First-principles data

## CdZn2S2Se in F222
PBE results
conventional cell volume: 556.6 Å³
number of formula units Z: 4
volume per atom: 23.19 Å³